First-principles data

rev-vdW-DF2 predicts that V2Zr2SSe7 (P3m1) (remark: another spin order may be lower) has a magnetic moment per formula unit of 1.66 μB.

DFT (r2SCAN) gives Sc6SbSe4 (Cmcm) (remark: the magnetic order is undecided) a total magnetic moment of 0.00 μB per formula unit.

DFT-PBE predicts that LiCoAsO4 (Pc) has a magnetic moment of 3.00 μB/formula unit.

DFT (r2SCAN) gives Na2PtH6 (Fm-3m) a magnetic moment of 0.00 μB per formula unit.

DFT (r2SCAN) predicts that Ag24Pd11Sb (Cm) has a total magnetic moment of 0.00 μB per formula unit.

r²SCAN+rVV10 gives barium imide (I4mm) a total spin moment of 0.00 μB/formula unit.

DFT (r2SCAN) gives LiP3H2 (Pna21) a total magnetic moment of 0.00 μB/formula unit.

r²SCAN+rVV10 predicts that Sr4BeSb2Te2 (Pccm) has a magnetic moment of 0.00 μB per formula unit.